First-principles data

formula & space group & method & E_hull [meV atom⁻¹] & atomisation energy per atom [eV atom⁻¹] & density of states at the Fermi level [per eV per atom] & bare Sommerfeld coefficient [mJ/(mol K²)] & crystallographic density D_x [g/cm3] \\
\hline
YSc4Ru5 & P4/mmm & r²SCAN & 23 & 5.66 & 0.78 & 18.3 & 7.60 \\
La3Zn2Ge3 & Cmcm & r²SCAN & 74 & 4.06 & 0.22 & 4.24 & 6.70 \\